Computed values

DFT-r2SCAN gives Li<sub>3</sub>Tl<sub>2</sub>Al<sub>2</sub>F<sub>11</sub> [P1] a conventional cell volume of 235.1 Å³, a number of atoms in the cell of 18 and a volume per atom of 13.06 Å³.
DFT-r2SCAN predicts that ZrSn<sub>2</sub>O<sub>6</sub> [P4<sub>2</sub>/mnm] has a conventional cell volume (Z = 2) of 222.8 Å³.
r²SCAN+D3(BJ) gives ordered Ba<sub>0.5</sub>Sr<sub>2.5</sub>SiO<sub>5</sub> [Fmm2] a conventional cell volume of 1046 Å³ and a number of atoms in the cell of 72.
PET-OMAD-S (machine-learned potential) predicts that TaHfWMo [F-43m] has a conventional cell volume (Z = 4) of 272.7 Å³.
SevenNet-0 (machine-learned potential) predicts that K3H2Cl [P-3m1] has a conventional cell volume of 159.4 Å³, a number of formula units Z of 1 and a volume per atom of 26.56 Å³.
DFT-r2SCAN predicts that ZrNb<sub>2</sub>C [Cmmm] has a conventional cell volume (8 atoms) of 130.9 Å³.
BLYP+U gives AuCoTe<sub>2</sub> [P6<sub>3</sub>/mmc] a conventional cell volume (Z = 2) of 219.3 Å³.
SevenNet-0 (machine-learned potential) predicts that LuScSe<sub>2</sub>O<sub>6</sub>F<sub>2</sub> [Pm] has a conventional cell volume (12 atoms) of 185.0 Å³.